| formula | space group | theory | result |
|---|---|---|---|
| Nb₂Si₂O₈(SO₄) | Cc, no. 9 | r2SCAN shifted to the HSE06 gap | refractive index in the long-wavelength limit 1.77; electronic dielectric constant 3.13; n(589 nm) 1.81; Δn(λ → ∞) 0.041; Δn at 589 nm 0.047; Abbe's number 28 |
| YCrO₄ | I4₁22, no. 98 | r2SCAN+U shifted to the HSE06 gap | refractive index in the long-wavelength limit 2.15; electronic dielectric constant 4.62; n(589 nm) 2.52; Δn(λ → ∞) 0.166; Δn at 589 nm 0.111; lowest photon energy with direct absorption coefficient α_dir ≥ 1 μm⁻¹ 2.30 eV |
| CsLaMgBr₆ | P3̄1c, no. 163 | r2SCAN+rVV10 shifted to the HSE06 gap | refractive index in the long-wavelength limit 1.70; electronic dielectric constant 2.88; n(589 nm) 1.73; Δn(λ → ∞) 0.022; Δn at 589 nm 0.025; Abbe's number 34 |
| C₁₅H₁₃N₃OS₂ | P1̄, no. 2 | r2SCAN+rVV10 shifted to the HSE06 gap | refractive index in the long-wavelength limit 1.84; electronic dielectric constant 3.40; n(589 nm) 1.91; Δn(λ → ∞) 0.407; Δn at 589 nm 0.472; Abbe's number 17 |
| EuB₁₂H₁₂ | P31c, no. 159 | r2SCAN shifted to the HSE06 gap | refractive index in the long-wavelength limit 1.78; electronic dielectric constant 3.15; n(589 nm) 1.80; Δn(λ → ∞) 0.005; Δn at 589 nm 0.005; Abbe's number 43 |
| InGaUBr₆ | P3̄1c, no. 163 | r2SCAN+U shifted to the HSE06 gap | refractive index in the long-wavelength limit 1.98; electronic dielectric constant 3.91; n(589 nm) 2.09; Δn(λ → ∞) 0.058; Δn at 589 nm 0.081; lowest photon energy with direct absorption coefficient α_dir ≥ 1 μm⁻¹ 2.41 eV |
| Tl2PbZrSe4 | C2/c | r2SCAN+rVV10 shifted to the HSE06 gap | refractive index in the long-wavelength limit 3.25; electronic dielectric constant 10.5; n(589 nm) 3.97; Δn(λ → ∞) 0.085; Δn at 589 nm 0.149; lowest photon energy with direct absorption coefficient α_dir ≥ 1 μm⁻¹ 1.90 eV |
| Ni(BF₄)F | C2/c, no. 15 | r2SCAN+U shifted to the HSE06 gap | refractive index in the long-wavelength limit 1.41; electronic dielectric constant 2.00; n(589 nm) 1.42; Δn(λ → ∞) 0.026; Δn at 589 nm 0.028; Abbe's number 97 |
| FrRhH₄ | C2/c, no. 15 | r2SCAN shifted to the HSE06 gap | refractive index in the long-wavelength limit 2.05; electronic dielectric constant 4.21; n(589 nm) 2.39; Δn(λ → ∞) 0.530; Δn at 589 nm 1.196; lowest photon energy with direct absorption coefficient α_dir ≥ 1 μm⁻¹ 2.22 eV |
| Li₄Dy₃ScSe₈ | R3̄m, no. 166 | r2SCAN shifted to the HSE06 gap | refractive index in the long-wavelength limit 2.51; electronic dielectric constant 6.31; n(589 nm) 2.71; Δn(λ → ∞) 0.127; Δn at 589 nm 0.186; lowest photon energy with direct absorption coefficient α_dir ≥ 1 μm⁻¹ 2.98 eV |
| PdZrF6 | P-31c | r2SCAN shifted to the HSE06 gap | refractive index in the long-wavelength limit 1.58; electronic dielectric constant 2.50; n(589 nm) 1.60; Δn(λ → ∞) 0.031; Δn at 589 nm 0.035; Abbe's number 42 |
| Tl₂YScTe₄ | P2/m, no. 10 | r2SCAN shifted to the HSE06 gap with spin–orbit coupling | refractive index in the long-wavelength limit 3.16; electronic dielectric constant 9.97; n(589 nm) 3.95; Δn(λ → ∞) 0.114; Δn at 589 nm 0.137; lowest photon energy with direct absorption coefficient α_dir ≥ 1 μm⁻¹ 1.61 eV |
| Sr₃UO₆ | P2₁/c, no. 14 | r2SCAN shifted to the HSE06 gap with spin–orbit coupling | refractive index in the long-wavelength limit 1.89; electronic dielectric constant 3.57; n(589 nm) 1.93; Δn(λ → ∞) 0.024; Δn at 589 nm 0.025; Abbe's number 35 |
| Fr₃Hg₂F₇ | I4/mmm, no. 139 | r2SCAN shifted to the HSE06 gap | refractive index in the long-wavelength limit 1.67; electronic dielectric constant 2.79; n(589 nm) 1.70; Δn(λ → ∞) 0.004; Δn at 589 nm 0.003; Abbe's number 38 |
| Tl₂ErYSe₄ | P2/m, no. 10 | r2SCAN+rVV10 shifted to the HSE06 gap | refractive index in the long-wavelength limit 2.72; electronic dielectric constant 7.37; n(589 nm) 2.95; Δn(λ → ∞) 0.107; Δn at 589 nm 0.138; lowest photon energy with direct absorption coefficient α_dir ≥ 1 μm⁻¹ 2.98 eV |
| K₂SnF₆ | P3̄m1, no. 164 | r2SCAN shifted to the HSE06 gap | refractive index in the long-wavelength limit 1.44; electronic dielectric constant 2.06; n(589 nm) 1.44; Δn(λ → ∞) 0.014; Δn at 589 nm 0.014; Abbe's number 97 |
| TlTcH2Cl8 | C2/m | r2SCAN+rVV10 shifted to the HSE06 gap | refractive index in the long-wavelength limit 2.52; electronic dielectric constant 6.34; Δn(λ → ∞) 1.294; Δn at 589 nm 0.225; lowest photon energy with direct absorption coefficient α_dir ≥ 1 μm⁻¹ 1.13 eV; calculated absorption onset relative to the band gap 0.46 eV |
| Zr2OsPdSb2 | I-42d | r2SCAN shifted to the HSE06 gap | refractive index in the long-wavelength limit 3.97; electronic dielectric constant 15.8; n(589 nm) 5.39; Δn(λ → ∞) 0.022; Δn at 589 nm 0.072; lowest photon energy with direct absorption coefficient α_dir ≥ 1 μm⁻¹ 1.82 eV |
| SbAs3Se6 | P21/m | r2SCAN+rVV10 shifted to the HSE06 gap | refractive index in the long-wavelength limit 4.00; electronic dielectric constant 16.0; n(589 nm) 4.81; Δn(λ → ∞) 0.794; Δn at 589 nm 1.377; lowest photon energy with direct absorption coefficient α_dir ≥ 1 μm⁻¹ 1.11 eV |
| PtSiSb | Pbca, no. 61 | r2SCAN shifted to the HSE06 gap | refractive index in the long-wavelength limit 4.91; electronic dielectric constant 24.1; n(589 nm) 5.29; Δn(λ → ∞) 0.368; Δn at 589 nm 1.160; lowest photon energy with direct absorption coefficient α_dir ≥ 1 μm⁻¹ 0.97 eV |
| Tb2NiMnO6 | P21/c | r2SCAN+U shifted to the HSE06 gap | refractive index in the long-wavelength limit 2.30; electronic dielectric constant 5.27; n(589 nm) 2.42; Δn(λ → ∞) 0.045; Δn at 589 nm 0.057; Abbe's number 12 |
| RbBi(SeO4)2 | P-3 | r2SCAN shifted to the HSE06 gap | refractive index in the long-wavelength limit 1.77; electronic dielectric constant 3.13; n(589 nm) 1.81; Δn(λ → ∞) 0.045; Δn at 589 nm 0.048; Abbe's number 31 |
| BaSr₃O₄ | Cmmm, no. 65 | r2SCAN shifted to the HSE06 gap | refractive index in the long-wavelength limit 1.86; electronic dielectric constant 3.44; n(589 nm) 1.89; Δn(λ → ∞) 0.000; Δn at 589 nm 0.001; Abbe's number 33 |
| Fe2ScF9 | P-3m1 | r2SCAN+U shifted to the HSE06 gap | refractive index in the long-wavelength limit 1.49; electronic dielectric constant 2.21; n(589 nm) 1.50; Δn(λ → ∞) 0.000; Δn at 589 nm 0.000; Abbe's number 40 |
| Bi₂CuSbO₆ | P2₁/c, no. 14 | r2SCAN shifted to the HSE06 gap with spin–orbit coupling | refractive index in the long-wavelength limit 2.41; electronic dielectric constant 5.80; n(589 nm) 2.58; Δn(λ → ∞) 0.107; Δn at 589 nm 0.185; lowest photon energy with direct absorption coefficient α_dir ≥ 1 μm⁻¹ 2.60 eV |
| GdPSeS₃ | P1̄, no. 2 | r2SCAN+rVV10 shifted to the HSE06 gap | refractive index in the long-wavelength limit 2.36; electronic dielectric constant 5.56; n(589 nm) 2.48; Δn(λ → ∞) 0.171; Δn at 589 nm 0.208; Abbe's number 14 |
| TlZn(SO₄)Cl | P2₁/c, no. 14 | r2SCAN shifted to the HSE06 gap | refractive index in the long-wavelength limit 1.76; electronic dielectric constant 3.10; n(589 nm) 1.79; Δn(λ → ∞) 0.036; Δn at 589 nm 0.037; Abbe's number 40 |
| Ba₂UO₂N₂ | I4/mmm, no. 139 | r2SCAN shifted to the HSE06 gap | refractive index in the long-wavelength limit 2.47; electronic dielectric constant 6.11; n(589 nm) 2.87; Δn(λ → ∞) 0.336; Δn at 589 nm 0.754; lowest photon energy with direct absorption coefficient α_dir ≥ 1 μm⁻¹ 2.18 eV |
| FrTl₂F₇ | Cmmm, no. 65 | r2SCAN shifted to the HSE06 gap | refractive index in the long-wavelength limit 1.64; electronic dielectric constant 2.69; n(589 nm) 1.67; Δn(λ → ∞) 0.025; Δn at 589 nm 0.028; Abbe's number 33 |
| MgB₄ | Pnma, no. 62 | r2SCAN shifted to the HSE06 gap | refractive index in the long-wavelength limit 3.22; electronic dielectric constant 10.3; n(589 nm) 3.51; Δn(λ → ∞) 0.497; Δn at 589 nm 0.796; lowest photon energy with direct absorption coefficient α_dir ≥ 1 μm⁻¹ 1.11 eV |
| NaMn2AsO6 | R3 | r2SCAN+U shifted to the HSE06 gap | refractive index in the long-wavelength limit 2.27; electronic dielectric constant 5.16; n(589 nm) 2.66; Δn(λ → ∞) 0.112; Δn at 589 nm 0.195; lowest photon energy with direct absorption coefficient α_dir ≥ 1 μm⁻¹ 2.29 eV |
| BiMg₂SbO₆ | R3, no. 146 | r2SCAN shifted to the HSE06 gap | refractive index in the long-wavelength limit 2.07; electronic dielectric constant 4.28; n(589 nm) 2.13; Δn(λ → ∞) 0.029; Δn at 589 nm 0.019; Abbe's number 22 |